DFT results

At the r2SCAN meta-GGA level, a neutral Sc vacancy in antiperovskite Sc3AlN (Sc-rich) shows a formation enthalpy of 2.44 eV.